DFT results

Compound & Symmetry & Theory & Bulk modulus [GPa] \\
\hline
Hf$_2$P$_2$V$_3$ & C2/m, No. 12 & r²SCAN & 179 \\